Ca3Hg2In [P4/mmm] / r2SCAN / energy above hull (E_hull) 0.0 meV/atom / cohesive energy 2.20 eV per atom / total DOS at the Fermi energy 0.47 per eV per atom / unenhanced Sommerfeld coefficient γ 6.60 mJ/(mol K²) / density ρ 6.49 g/cm3 / ΔEf with SOC -0.639 eV per atom
Mg14VZr [Amm2] / r2SCAN / energy above hull (E_hull) 59 meV/atom / cohesive energy 2.09 eV per atom / total DOS at the Fermi energy 0.42 per eV per atom / unenhanced Sommerfeld coefficient γ 16.0 mJ/(mol K²) / density ρ 2.27 g/cm3
CrIrNiRh [Pmm2] / r2SCAN / energy above hull (E_hull) 77 meV/atom / cohesive energy 5.25 eV per atom / total DOS at the Fermi energy 0.95 per eV per atom / unenhanced Sommerfeld coefficient γ 8.96 mJ/(mol K²) / density ρ 13.06 g/cm3 / ΔEf with SOC -0.081 eV per atom
CaNi9Si2 [I4_1/amd] / r2SCAN / energy above hull (E_hull) 0.0 meV/atom / cohesive energy 4.80 eV per atom / total DOS at the Fermi energy 0.86 per eV per atom / unenhanced Sommerfeld coefficient γ 24.4 mJ/(mol K²) / density ρ 7.22 g/cm3
Ba2Pt6GeSb [R-3m] / r2SCAN / energy above hull (E_hull) 86 meV/atom / cohesive energy 5.14 eV per atom / total DOS at the Fermi energy 0.39 per eV per atom / unenhanced Sommerfeld coefficient γ 9.1 mJ/(mol K²) / density ρ 11.75 g/cm3 / ΔEf with SOC -0.632 eV per atom
Ba10CuRu4O20 [I4/m] / r2SCAN / energy above hull (E_hull) 3 meV/atom / cohesive energy 5.32 eV per atom / total DOS at the Fermi energy 0.18 per eV per atom / unenhanced Sommerfeld coefficient γ 14.3 mJ/(mol K²) / density ρ 6.61 g/cm3
N4Ta2Zr [Cmcm] / r2SCAN / energy above hull (E_hull) 35 meV/atom / cohesive energy 7.27 eV per atom / total DOS at the Fermi energy 0.43 per eV per atom / unenhanced Sommerfeld coefficient γ 7.14 mJ/(mol K²) / density ρ 10.8 g/cm3 / ΔEf with SOC -1.441 eV per atom
Ag4BaLa [Pmmm] / r2SCAN / energy above hull (E_hull) 40 meV/atom / cohesive energy 3.16 eV per atom / total DOS at the Fermi energy 0.79 per eV per atom / unenhanced Sommerfeld coefficient γ 11.22 mJ/(mol K²) / density ρ 7.28 g/cm3
CaPd2Zr [P4/mmm] / r2SCAN / energy above hull (E_hull) 1 meV/atom / cohesive energy 4.68 eV per atom / total DOS at the Fermi energy 0.63 per eV per atom / unenhanced Sommerfeld coefficient γ 5.92 mJ/(mol K²) / density ρ 6.93 g/cm3
As4TiW [Cm] / r2SCAN / energy above hull (E_hull) 0.0 meV/atom / cohesive energy 4.45 eV per atom / total DOS at the Fermi energy 0.05 per eV per atom / unenhanced Sommerfeld coefficient γ 0.78 mJ/(mol K²) / density ρ 8.52 g/cm3 / ΔEf with SOC -0.421 eV per atom
NiRh3Y2 [R-3m] / r2SCAN / energy above hull (E_hull) 3 meV/atom / cohesive energy 5.56 eV per atom / total DOS at the Fermi energy 0.65 per eV per atom / unenhanced Sommerfeld coefficient γ 9.24 mJ/(mol K²) / density ρ 8.92 g/cm3
Ce4CuOS6 [P6_3mc] / r2SCAN / energy above hull (E_hull) 0.0 meV/atom / cohesive energy 5.67 eV per atom / total DOS at the Fermi energy 0.96 per eV per atom / unenhanced Sommerfeld coefficient γ 27.2 mJ/(mol K²) / density ρ 5.43 g/cm3